Calculated properties

With r2SCAN+U+rVV10, we obtain for the sodium thallium manganese bromide NaTlMnBr6 (P312, trigonal) a net magnetic moment μ of 0.00 μB per atom.

With r2SCAN+U, we obtain for Cr6Sb8O25 (P-1, triclinic) a theoretical density of 5.84 g/cm^3 and an E_compound − E_competing phases of 40 meV atom⁻¹.

With r²SCAN, we obtain for intermetallic YRhIrIn (F-43m, cubic) a volume-specific absorption cross-section σ_abs/V of a small sphere in H₂O (400–700 nm) of 18 μm²/μm³ and a volume-specific absorption cross-section σ_abs/V of a small sphere in H₂O (700–1350 nm) of 5.5 μm²/μm³.

Calculations on intermetallic Cu7Ag (Fmmm, orthorhombic) with r²SCAN yield an elastic stiffness C11 of 242 GPa, an elastic stiffness C12 of 135 GPa, an elastic stiffness C13 of 83.4 GPa, an elastic stiffness C22 of 185 GPa, an elastic stiffness C23 of 138 GPa and an elastic stiffness C33 of 233 GPa.

Calculations on the magnesium palladium telluride MgPd6Te2 (P-62m, hexagonal) with r²SCAN yield an average interband ε₂ between 800 and 2500 nm of 38.

With r²SCAN, we obtain for Rb3H3As2O8 (P1, triclinic) an electron effective mass m* of 0.51 mₑ.

Calculations on the hafnium titanium germanide HfTiGe4 (Amm2, orthorhombic) with r²SCAN yield a resistivity–mean free path product along the worst axis of 56.7 ×10⁻¹⁶ Ω m².

With r²SCAN, we obtain for Sr2NiPdAl4 (Amm2) a resistivity–mean free path product along the worst axis of 23.0 ×10⁻¹⁶ Ω m².

With r²SCAN, we obtain for Zr3TiSe8 (Cmmm) a heat of formation of -1.36 eV atom⁻¹.

With r2SCAN with spin–orbit coupling, we obtain for n-type carriers in barium calcium vanadium oxide BaCa2V2O8 (R-3, rhombohedral) (remark: The electrons are so heavy that they may hop rather than move in bands, which the calculation assumes) a thermoelectric power (TEP) at 600 K with doping of 1e+18 per cubic centimetre of -831 μV/K, a thermoelectric power (TEP) at 600 K with doping of 1e+19 per cubic centimetre of -632 μV/K, a thermoelectric power (TEP) at 600 K with doping of 1e+20 per cubic centimetre of -434 μV/K and a thermoelectric power (TEP) at 600 K with doping of 1e+21 per cubic centimetre of -235 μV/K.

Calculations on the rubidium thallium oxide Rb3TlO3 (C2/m, monoclinic) with r²SCAN yield an oxygen 2p occupation number per atom of 5.1 and an oxygen 2p band centre (filled states only, valence band top at zero) of -0.75 eV.

With HSE, we obtain for CuAs2F8 (C2/m, monoclinic) a calculated band gap E_g of 4.33 eV.

Calculations on As3GaN4 (P-4m2, tetragonal) with GGA-PBEsol (remark: doubtful) yield an electronic density of states near the Fermi level (within about 0.2 eV) of 0.356 states/eV per atom.

With r2SCAN+rVV10 with HSE06 band edges, we obtain for orthorhombic YBO3(100) with a cubic CdTe(110) overlayer a ΔE_v (CdTe relative to YBO3) of 2.98 eV and a ΔE_c (CdTe relative to YBO3) of -2.85 eV.

With r²SCAN, we obtain for intermetallic FeRh7 (Fm-3m, cubic) a Drude plasma energy ħΩ_p of 6.25 eV, an rms electron group velocity at E_F of 4.50 ×10⁵ m/s and a bulk resistivity × electron mean free path of 6.19 ×10⁻¹⁶ Ω m².

With r²SCAN, we obtain for the cobalt manganese germanide Co2MnGe (P4/mmm, tetragonal) a V_zz at the Co nucleus of 3.96 ×10²¹ V/m², a η of the EFG at Co of 0.61, a magnitude of e²qQ/h at the Co site of 40.2 MHz, a highest pure quadrupole resonance frequency of cobalt of 8.29 MHz, a V_zz at the Mn nucleus of -4.24 ×10²¹ V/m² and a η of the EFG at Mn of 0.00.

With HSE, we obtain for MgNa2SiSe4 (I-42m, tetragonal) (remark: without LO-TO splitting) a highest-frequency Γ mode without LO–TO splitting of 445 cm⁻¹.

Calculations on C16H12Cl2O2S (P-1) with r2SCAN with spin–orbit coupling yield a valence-band spin splitting Δ_v of 0.00 meV, a valence-band spin-splitting constant of 0.00 eV Å, a spin-orbit-induced spin splitting in the conduction band of 0.00 meV and a spin-splitting parameter α of the conduction band of 0.00 eV Å.

With r2SCAN+U, we obtain for the strontium nickel molybdenum oxide Sr2NiMoO6 (P2_1/c, monoclinic) an antiferromagnetic transition temperature of 33 K, a MFA critical temperature T_c of 60 K, a Curie–Weiss temperature of -73 K, a magnon bandwidth of 17 meV and a highest magnon speed of 12 km s⁻¹. When Sr2NiMoO6 (I4/m) is measured, the Néel temperature is 71 K.

Calculations on YSc4Pd5 (P4/mmm) with r²SCAN yield a minimum scandium–palladium bond distance d_min of 2.80 angstrom and a minimum yttrium–palladium bond distance d_min of 3.07 angstrom.

Calculations on the rubidium neptunium tungsten oxide RbNpWO6 (Imma, orthorhombic) with r2SCAN+U yield a ⟨q_Bader⟩(Rb) of 0.93 e, a ⟨q_Bader⟩(Np) of 2.78 e, a ⟨q_Bader⟩(W) of 3.26 e and a ⟨q_Bader⟩(O) of -1.16 e.

With LDA, we obtain for the silver selenide AgSe (I4/m, tetragonal) a volume per atom of 22.3 Å^3/atom.

With Boltzmann equation in r2SCAN, we obtain for AlSbO4 (I41md) (temperature: 300) a κ_l,avg (300 K, phonon BTE, r2SCAN) of 29.50 W m⁻¹ K⁻¹, a lattice thermal conductivity along the least conductive direction at 300 K (BTE, r2SCAN) of 28.42 W m⁻¹ K⁻¹, a lattice thermal conductivity anisotropy ratio κ_max/κ_min at 300 K (BTE, r2SCAN) of 1.11, a mean phonon Γ/ω at 300 K (r2SCAN BTE) of 0.74 % and a r2SCAN BTE coherent share of κ_lat at 300 K of 1.75 %.

Calculations on a N_{Se} center in AgCu2PSe4 (I-42m, tetragonal) with r2SCAN with HSE06 band edges yield a charge-state transition level (0/1-) referenced to the VBM of 0.04 eV and a charge-state transition level (0/1-) under the CBM of 1.21 eV.